Simulation summary

* MgFe3O(PO4)3 (P21/m): r2SCAN+U electrons per atom (filled shells, Fe 3d) 5.6, band centre from the valence band top (filled shells, Fe 3d) -5.72 eV, electrons per atom (filled shells, P 3p) 1.0, band centre from the valence band top (filled shells, P 3p) -5.38 eV, electrons per atom (filled shells, O 2p) 5.1, band centre from the valence band top (filled shells, O 2p) -3.15 eV